DFT results

When La2Pt4ZnSi3 in P-4m2 is calculated with r²SCAN, the real part of the dielectric constant at a wavelength of 633 nm is -0.93 and the imaginary permittivity ε″ at 633 nm is 12.
When La4Bi2N in P21/m is calculated with r2SCAN+rVV10, the calculated VBM–CBM gap is 0.00 eV.